{"compound": "NiIrMnV", "space_group": "Pmmm", "method": "DFT (r2SCAN)", "remark": "doubtful", "conventional cell volume (Z = 1) [Å³]": 51.09}
{"compound": "Pd3Ti2", "space_group": "Cmcm", "method": "MEAM (force field)", "remark": "doubtful", "conventional cell volume (20 atoms) [Å³]": 306.0}
{"compound": "LaO", "space_group": "I-43m", "method": "SevenNet-0 (machine-learned potential)", "conventional cell volume [Å³]": 425.6, "number of atoms in the cell": 16}
{"compound": "TiZr2Si2", "space_group": "P4/mbm", "method": "PET-OMAD-S (machine-learned potential)", "conventional cell volume [Å³]": 172.3, "number of atoms in the cell": 10, "volume per atom [Å³]": 17.23}
{"compound": "NbAlMg2S6", "space_group": "R3", "method": "DFT-PBE", "conventional cell volume (hexagonal axes) [Å³]": 612.1, "number of formula units Z": 3, "volume per atom [Å³]": 20.40}
{"compound": "hexagonal Ag2O", "method": "DFT-PBE", "conventional cell volume [Å³]": 44.02, "number of formula units Z": 1, "volume per atom [Å³]": 14.67}
{"compound": "hcp Tc", "space_group": "P63/mmc", "method": "vdW-DF3-opt2", "conventional cell volume (2 atoms) [Å³]": 28.44}
{"compound": "Mn3Pb2O8", "space_group": "R-3m", "method": "PBE+U", "conventional cell volume (hexagonal axes) [Å³]": 549.1, "number of atoms in the cell": 39}
{"compound": "Bi2Sb4O8S", "space_group": "P-1", "method": "SevenNet-0 (machine-learned potential)", "conventional cell volume [Å³]": 303.6, "number of atoms in the cell": 15}
{"compound": "Li6CSe", "space_group": "P-6m2", "method": "PET-MAD-S 1.6 (machine-learned potential)", "conventional cell volume (Z = 1) [Å³]": 106.5}
{"compound": "CuAl", "space_group": "P-6m2", "method": "EAM (force field)", "conventional cell volume [Å³]": 25.70, "number of formula units Z": 1}
{"compound": "rock-salt RbH", "space_group": "Fm-3m", "method": "DFT-PBEsol", "conventional cell volume [Å³]": 208.1, "number of atoms in the cell": 8}
{"compound": "LuYRbF7", "space_group": "Amm2", "method": "DFT (r2SCAN)", "conventional cell volume [Å³]": 335.6, "number of atoms in the cell": 20}
{"compound": "Pt9NiMn2", "space_group": "P4/mmm", "method": "DFT (r2SCAN)", "conventional cell volume (12 atoms) [Å³]": 177.1, "volume per atom [Å³]": 14.76}
{"compound": "In3Ru2La2", "space_group": "P-1", "method": "DFT (r2SCAN)", "conventional cell volume [Å³]": 164.2, "number of atoms in the cell": 7, "volume per atom [Å³]": 23.46}
{"compound": "BaPbUCoO6", "space_group": "F-43m", "method": "PBEsol+U", "conventional cell volume [Å³]": 559.7, "number of atoms in the cell": 40, "volume per atom [Å³]": 13.99}
{"compound": "PuLiNaO3", "space_group": "P21/m", "method": "DFT (r2SCAN)", "conventional cell volume (12 atoms) [Å³]": 159.0}
{"compound": "Cs2Se", "space_group": "Pnma", "method": "DFT (r2SCAN)", "conventional cell volume [Å³]": 537.8, "number of formula units Z": 4}
{"compound": "Gd3CoAl3Si2", "space_group": "P-62m", "method": "DFT (r2SCAN)", "conventional cell volume (9 atoms) [Å³]": 172.7, "volume per atom [Å³]": 19.19}
{"compound": "LaBaS2Cl", "space_group": "P4/nmm", "method": "DFT-PBEsol", "conventional cell volume (10 atoms) [Å³]": 280.1}
{"compound": "TiMoCN", "space_group": "R3m", "method": "SevenNet-0 (machine-learned potential)", "conventional cell volume (hexagonal axes, 12 atoms) [Å³]": 120.2, "volume per atom [Å³]": 10.01}
{"compound": "BeCe6O12", "space_group": "R-3", "method": "DFT-PBEsol", "conventional cell volume (hexagonal axes, 57 atoms) [Å³]": 786.0}
{"compound": "Mg3Zn2O5", "space_group": "R-3m", "method": "MACE-MPA-0+D3(BJ) (machine-learned potential)", "conventional cell volume (hexagonal axes) [Å³]": 288.0, "number of atoms in the cell": 30}
{"compound": "AuAgPdSc", "space_group": "I-4m2", "method": "DFT (r2SCAN)", "conventional cell volume (8 atoms) [Å³]": 136.0}